Simulation summary

Calculations on a (100)-oriented surface of platinum selenide (Pt<sub>5</sub>Se<sub>8</sub>) (No. 216) with RPBE (remark: on (100), next to Pt and Se) yield an energy of H2's fragments side by side in RPBE of 0.63 eV.